First-principles data

When LiSr2Si3 (Fddd) is calculated with DFT-r2SCAN, the shear modulus is 38 GPa and the Young's modulus is 90 GPa.
When triclinic C6H7Cl2N (P-1, no. 2) is calculated with r2SCAN+rVV10, the shear modulus is 7.4 GPa, the Young's modulus is 19.5 GPa, the Poisson ratio is 0.31, the density is 1.63 g/cm³, the hydrostatic bulk modulus is 15.7 GPa and the universal anisotropy index is 3.5.
When orthorhombic SrLaNiO4 (Cmcm, no. 63) is calculated with r2SCAN+U, the shear modulus is 78.4 GPa, the Young's modulus is 200 GPa, the Poisson ratio is 0.27, the density is 6.37 g/cm³, the hydrostatic bulk modulus is 147 GPa and the universal anisotropy index is 0.11.
When corkite (PbFe3(PO4)(SO4)(OH)6) is calculated with r2SCAN+U, the shear modulus is 46.7 GPa, the Young's modulus is 115 GPa, the Poisson ratio is 0.23, the density is 4.28 g/cm³, the hydrostatic bulk modulus is 71.8 GPa and the universal anisotropy index is 0.11. Experiment gives it a density of 4.295 g/cm³ (corkite).
When orthorhombic SrMgCuGa2 (Imm2, no. 44) is calculated with DFT-r2SCAN, the shear modulus is 32.4 GPa, the Young's modulus is 81.5 GPa, the Poisson ratio is 0.26, the density is 5.00 g/cm³, the hydrostatic bulk modulus is 56.3 GPa and the universal anisotropy index is 0.27.
We ran r2SCAN+rVV10 on triclinic C14H18Cl2N2O2 (P-1, no. 2) and found that its shear modulus is 8.2 GPa, its Young's modulus is 21.2 GPa, its Poisson ratio is 0.29, its density is 1.52 g/cm³, its hydrostatic bulk modulus is 14.3 GPa and its universal anisotropy index is 4.6.
When rhombohedral SrRu2IrGa4 (R-3m, no. 166) is calculated with DFT-r2SCAN, the shear modulus is 55.1 GPa, the Young's modulus is 141 GPa, the Poisson ratio is 0.28, the density is 8.87 g/cm³, the hydrostatic bulk modulus is 100 GPa and the universal anisotropy index is 1.1.
When tetragonal Sr4Cu(PO4)3 (I-42d, no. 122) is calculated with DFT-r2SCAN, the shear modulus is 43 GPa and the Young's modulus is 107 GPa.
When SrPdZn2 (Cmcm) is calculated with DFT-r2SCAN, the shear modulus is 18.5 GPa, the Young's modulus is 49.0 GPa, the Poisson ratio is 0.32, the density is 6.26 g/cm³, the hydrostatic bulk modulus is 44.6 GPa and the universal anisotropy index is 0.41.
When tetragonal PdSe (P4_2/mmc, no. 131) is calculated with DFT-r2SCAN, the shear modulus is 13.8 GPa, the Young's modulus is 39.4 GPa, the Poisson ratio is 0.43, the density is 7.04 g/cm³, the hydrostatic bulk modulus is 82.0 GPa and the universal anisotropy index is 4.8. In the lab, PdSe (P42/m) shows a density of 7.8 g/cm³.
When tetragonal ordered Sr0.25Ca0.75Pd (P4/mmm, no. 123) is calculated with DFT-r2SCAN, the shear modulus is 21.1 GPa, the Young's modulus is 56.4 GPa, the Poisson ratio is 0.34, the density is 5.84 g/cm³, the hydrostatic bulk modulus is 57.0 GPa and the universal anisotropy index is 0.09.
When L12 Mn3Sb is calculated with DFT-r2SCAN, the shear modulus is 43 GPa and the Young's modulus is 107 GPa.
When cubic Sn3Sb2Se3 (Pm-3m, no. 221) is calculated with r2SCAN+rVV10, the shear modulus is 23 GPa and the Young's modulus is 61 GPa.
When Ca3Pt2P3 (Cmcm) is calculated with DFT-r2SCAN, the shear modulus is 47 GPa and the Young's modulus is 118 GPa.
When orthorhombic Sc2Si (Pnma, no. 62) is calculated with DFT-PBEsol, the shear modulus is 50 GPa and the Young's modulus is 126 GPa.
We ran DFT-r2SCAN on ZnSiN2 (R-3m) and found that its shear modulus is 136 GPa and its Young's modulus is 346 GPa.
When tetragonal ordered Ba1.5Ca0.5Mg (P4/mmm, no. 123) is calculated with DFT-r2SCAN, the shear modulus is 9.5 GPa, the Young's modulus is 23.3 GPa, the Poisson ratio is 0.23, the density is 3.00 g/cm³, the hydrostatic bulk modulus is 14.4 GPa and the universal anisotropy index is 1.6.
When tetragonal La2Pd3AuP4 (P-4m2, no. 115) is calculated with DFT-r2SCAN, the shear modulus is 44.6 GPa, the Young's modulus is 120 GPa, the Poisson ratio is 0.34, the density is 8.26 g/cm³, the hydrostatic bulk modulus is 125 GPa and the universal anisotropy index is 0.23.
We ran DFT-r2SCAN on tetragonal Li2CuVS4 (I-42m, no. 121) and found that its shear modulus is 15 GPa and its Young's modulus is 40 GPa.
We ran DFT-r2SCAN on tetragonal V5W4Pd (P4/mmm, no. 123) and found that its shear modulus is 72.0 GPa, its Young's modulus is 196 GPa, its Poisson ratio is 0.36, its density is 12.6 g/cm³, its hydrostatic bulk modulus is 236 GPa and its universal anisotropy index is 0.30.
When tetragonal GdNpO4 (P4/mmm, no. 123) is calculated with DFT-r2SCAN, the shear modulus is 79.4 GPa, the Young's modulus is 211 GPa, the Poisson ratio is 0.33, the density is 9.88 g/cm³, the hydrostatic bulk modulus is 203 GPa and the universal anisotropy index is 1.4.
We ran r2SCAN+U on SrMn(PO4)2 (C2/m) and found that its shear modulus is 57.4 GPa, its Young's modulus is 140 GPa, its Poisson ratio is 0.22, its density is 3.76 g/cm³, its hydrostatic bulk modulus is 73.0 GPa and its universal anisotropy index is 0.74.
When cubic AgSeF6 (Fm-3m, no. 225) is calculated with DFT-r2SCAN, the shear modulus is 13.0 GPa, the Young's modulus is 35.9 GPa, the Poisson ratio is 0.38, the density is 3.51 g/cm³, the hydrostatic bulk modulus is 50.5 GPa and the universal anisotropy index is 10.
We ran DFT-r2SCAN on hexagonal CaPdCu4 (P-6m2, no. 187) and found that its shear modulus is 45.4 GPa, its Young's modulus is 120 GPa, its Poisson ratio is 0.32, its density is 7.24 g/cm³, its hydrostatic bulk modulus is 109 GPa and its universal anisotropy index is 0.10.